Computed values

L12 CoNi3 [Pm-3m]
functional: MEAM (force field)
unit cell volume (4 atoms): 43.95 Å³

Ti3NbC2 [R-3m]
functional: DFT-LDA
unit cell volume (hexagonal axes): 462.5 Å³
number of formula units Z: 6
volume per atom: 12.85 Å³

KTaO3 [Amm2]
functional: SevenNet-l3i5 (machine-learned potential)
volume of the conventional unit cell (10 atoms): 131.3 Å³

rocksalt baria [Fm-3m]
functional: DFT (PBEsol)
volume of the conventional unit cell: 165.4 Å³
number of atoms in the cell: 8
volume per atom: 20.67 Å³

Mn3Ni [Pm-3m]
functional: OFR2
conventional cell volume (4 atoms): 43.80 Å³

NaP3 [R-3m]
functional: DFT-LDA
cell volume V (hexagonal axes, Z = 3): 339.9 Å³

K2GeF6 [P-3m1]
functional: DFT (PBEsol)
volume of the unit cell: 128.4 Å³
number of formula units Z: 1

MoWS4 [P-6m2]
functional: GFN1-xTB (tight binding)
remark: doubtful: it relaxed to a cell whose proportions differ from the given one's by over 8%
unit cell volume: 103.8 Å³
number of formula units Z: 1